Simulation summary

According to r²SCAN+rVV10, IrNiTe4 in P2/m has an electric field gradient (EFG) V_zz at nickel nuclei of 1.76 ×10²¹ V/m², an EFG asymmetry parameter η at the Ni site of 0.44, a Ni NQCC (absolute value) of 6.89 MHz and a Ni NQR frequency ν_NQR (highest line) of 3.55 MHz. At the r2SCAN meta-GGA level, Cd2K2TeO6 in C2/m shows an electric field gradient (EFG) V_zz at tellurium nuclei of 2.07 ×10²¹ V/m² and an EFG asymmetry parameter η at the Te site of 0.56. According to r²SCAN+U+rVV10, MnSnF4 in C2 has an electric field gradient (EFG) V_zz at tin nuclei of -20.2 ×10²¹ V/m² and an EFG asymmetry parameter η at the Sn site of 0.42. According to r²SCAN+U, CrMn2O4 in C2/c has an electric field gradient (EFG) V_zz at chromium nuclei of -1.76 ×10²¹ V/m², an EFG asymmetry parameter η at the Cr site of 0.33, a Cr NQCC (absolute value) of 6.40 MHz and a Cr NQR frequency ν_NQR (highest line) of 3.26 MHz. According to r²SCAN+rVV10, Cs3As2Cl9 in P-3m1 has an electric field gradient (EFG) V_zz at arsenic nuclei of -4.43 ×10²¹ V/m², an EFG asymmetry parameter η at the As site of 0.00, an As NQCC (absolute value) of 33.3 MHz and an As NQR frequency ν_NQR (highest line) of 16.7 MHz. According to r2SCAN meta-GGA, InZnRhNi in Pmmm has an electric field gradient (EFG) V_zz at zinc nuclei of 3.12 ×10²¹ V/m², an EFG asymmetry parameter η at the Zn site of 0.20, a Zn NQCC (absolute value) of 9.22 MHz, a Zn NQR frequency ν_NQR (highest line) of 2.74 MHz, an electric field gradient (EFG) V_zz at indium nuclei of 5.11 ×10²¹ V/m² and an EFG asymmetry parameter η at the In site of 0.09. According to r²SCAN+rVV10, C7H4BrNO3 in P21/c has an electric field gradient (EFG) V_zz at nitrogen nuclei of -2.18 ×10²¹ V/m², an EFG asymmetry parameter η at the N site of 0.30, a N NQCC (absolute value) of 1.08 MHz, a N NQR frequency ν_NQR (highest line) of 0.888 MHz, an electric field gradient (EFG) V_zz at bromine nuclei of 81.9 ×10²¹ V/m² and an EFG asymmetry parameter η at the Br site of 0.19. At the r²SCAN+rVV10 level, NaK2OCl in Amm2 shows an electric field gradient (EFG) V_zz at potassium nuclei of -8.05 ×10²¹ V/m², an EFG asymmetry parameter η at the K site of 0.18, a K NQCC (absolute value) of 11.7 MHz, a K NQR frequency ν_NQR (highest line) of 5.90 MHz, an electric field gradient (EFG) V_zz at sodium nuclei of -6.02 ×10²¹ V/m² and an EFG asymmetry parameter η at the Na site of 0.00.